DFT results

Within DFT-PBEsol, TiS [P-6m2, #187] is found to have a volume of the conventional unit cell of 28.60 Å³ and a number of atoms in the cell of 2. CaIrRuGe2 [I-4m2] was studied in PET-OMAD-S (machine-learned potential), where its volume of the conventional unit cell equals 176.8 Å³ and its number of atoms in the cell equals 10. AgCuHgGeS₄ [I-4, #82] was studied in DFT-HSE06, where its volume of the conventional unit cell equals 346.7 Å³ and its number of atoms in the cell equals 16. Within r2SCAN+D3(BJ), Rb₂ZrCl₆ [R-3, #148] is found to have a volume of the conventional unit cell (hexagonal axes, 27 atoms) of 770.3 Å³ and a volume per atom of 28.53 Å³. Within DFT-r2SCAN, ScN [P-6m2] is found to have a volume of the conventional unit cell of 23.50 Å³ and a number of atoms in the cell of 2. Sr₂Mg₂ZnAu₃Al₄ [Cm, #8] was studied in SevenNet-l3i5 (machine-learned potential), where its volume of the conventional unit cell (Z = 2) equals 527.6 Å³. K₂NaTaO₈ [I-42m, #121] was studied in DFT-r2SCAN, where its volume of the conventional unit cell equals 334.5 Å³ and its number of atoms in the cell equals 24. Within DFT-PBEsol, Ta5VAu2 [P-4m2] is found to have a volume of the conventional unit cell of 134.9 Å³ and a number of formula units Z of 1. Within DFT-r2SCAN, YNi4Cu [P63/mmc] is found to have a volume of the conventional unit cell (Z = 2) of 161.2 Å³. tetragonal GeO₂ was studied in DFT-PBEsol, where its volume of the conventional unit cell equals 56.55 Å³, its number of formula units Z equals 2 and its volume per atom equals 9.425 Å³. defect chalcopyrite CdAl2Te4 [I-4] was studied in r2SCAN+rVV10, where its volume of the conventional unit cell equals 451.8 Å³ and its number of formula units Z equals 2. LaBrI₂ [P2₁/m, #11] was studied in SCAN+rVV10, where its volume of the conventional unit cell (Z = 2) equals 290.7 Å³ and its volume per atom equals 36.34 Å³.